With DFT-r2SCAN, we obtain for NaVN2 (I-42d, no. 122) a volume of the unit cell of 215.0 Å³ and a number of atoms in the cell of 16.
Calculations on GeSiO3 (P2/c, no. 13) with DFT-r2SCAN yield a volume of the unit cell (Z = 12) of 850.5 Å³.
Calculations on Sr3Ga3Ge2NbO14 (P321, no. 150) with DFT-PBEsol yield a volume of the unit cell of 309.3 Å³ and a number of formula units Z of 1.
With N12, we obtain for Zr2PbP (P6_3/mmc, no. 194) a volume of the unit cell of 167.8 Å³ and a number of atoms in the cell of 8.
Calculations on ZnHfRuO6 (P6_322, no. 182) with DFT-r2SCAN yield a volume of the unit cell (Z = 2) of 202.9 Å³ and a volume per atom of 11.27 Å³.
Calculations on RbMnVBr6 (P312) with DFT-PBEsol yield a volume of the unit cell (9 atoms) of 295.1 Å³.
With DFT (LDA), we obtain for TaVCrC (P-3m1) a volume of the unit cell of 93.67 Å³ and a number of atoms in the cell of 8.
Calculations on Sr2IrPt (R3m, no. 160) with SevenNet-l3i5 (machine-learned potential) yield a volume of the unit cell (hexagonal axes) of 424.2 Å³ and a number of formula units Z of 3.
With DFT-PBEsol, we obtain for Ba2ScNbO6 (Pmm2, no. 25) a volume of the unit cell (Z = 1) of 138.6 Å³.
With DFT-r2SCAN, we obtain for Ra2IF3 (P-3m1, no. 164) a volume of the unit cell of 155.0 Å³, a number of formula units Z of 1 and a volume per atom of 25.84 Å³.
With DFT-r2SCAN, we obtain for BeAg2Br4 (I-42m) a volume of the unit cell (Z = 2) of 413.1 Å³.
With rigid-ion Morse (force field), we obtain for CoMnO2 (R-3m) a volume of the unit cell (hexagonal axes, Z = 3) of 122.7 Å³.
Calculations on W2Ag2CuAl3 (P4mm, no. 99) with DFT-r2SCAN yield a volume of the unit cell of 121.2 Å³ and a number of formula units Z of 1.
Calculations on ZnGe2F6 (P-3) with DFT-r2SCAN yield a volume of the unit cell of 153.5 Å³ and a number of formula units Z of 1.
Calculations on CdHgSTe (P3m1, no. 156) with DFT-PBEsol yield a volume of the unit cell of 118.7 Å³ and a number of formula units Z of 1.
Calculations on ZrCrAl (Cmcm, no. 63) with DFT-r2SCAN yield a volume of the unit cell (24 atoms) of 421.0 Å³ and a volume per atom of 17.54 Å³.
With DFT-r2SCAN, we obtain for SrCuO2 (Cmcm) a volume of the unit cell (Z = 4) of 228.0 Å³.
Calculations on AlB2-type TbB2 with DFT-r2SCAN yield a volume of the unit cell of 36.87 Å³ and a number of atoms in the cell of 3.
With DFT-HSE06, we obtain for PtAgRu6 (P2/m) a volume of the unit cell of 111.6 Å³ and a number of atoms in the cell of 8.
Calculations on Ta2BeSi (P2_1/m, no. 11) with DFT-r2SCAN yield a volume of the unit cell (8 atoms) of 111.2 Å³.
With HSE06+D3, we obtain for ClO2F (Cm) a volume of the unit cell (8 atoms) of 143.8 Å³ and a volume per atom of 17.97 Å³.
With SevenNet-0 (machine-learned potential), we obtain for cubic Fe3O4 a volume of the unit cell (Z = 8) of 627.4 Å³.
Calculations on Hf3ZnGa3 (C2/m, no. 12) with PET-OMat-S (machine-learned potential) yield a volume of the unit cell (Z = 4) of 505.6 Å³.
Calculations on ScHg2SbO6 (Fm-3m, no. 225) with DFT-PBE yield a volume of the unit cell (Z = 4) of 531.8 Å³.
Calculations on ScAuAg (P4/mmm, no. 123) with HISS yield a volume of the unit cell of 110.8 Å³ and a number of atoms in the cell of 6.
With r2SCAN+rVV10, we obtain for Y6ZrO12 (R-3, no. 148) a volume of the unit cell (hexagonal axes) of 781.5 Å³, a number of atoms in the cell of 57 and a volume per atom of 13.71 Å³.
With r2SCAN+U, we obtain for SrFe2O4 (Cm, no. 8) a volume of the unit cell of 229.3 Å³ and a number of atoms in the cell of 14.
With PET-OMat-S (machine-learned potential), we obtain for AgFe2GaTe4 (C2, no. 5) a volume of the unit cell (16 atoms) of 479.9 Å³ and a volume per atom of 29.99 Å³.
Calculations on Bi2Ti2O7 (Fd-3m) with DFT-r2SCAN yield a volume of the unit cell of 1100 Å³ and a number of formula units Z of 8.
Calculations on Mn2V3F10 (C2/m, no. 12) with r2SCAN+U yield a volume of the unit cell (Z = 2) of 384.3 Å³.
Calculations on CdZnSeTe (R3m) with DFT-PBEsol yield a volume of the unit cell (hexagonal axes) of 336.7 Å³, a number of formula units Z of 3 and a volume per atom of 28.05 Å³.
With DFT-r2SCAN, we obtain for Sc4InGa3N8 (P2/m, no. 10) a volume of the unit cell (16 atoms) of 176.3 Å³ and a volume per atom of 11.02 Å³.